DFT results

According to DFT (LDA), wurtzite GaP (space group P63mc) has a unit cell volume of 78.81 Å³ and a number of formula units Z of 2.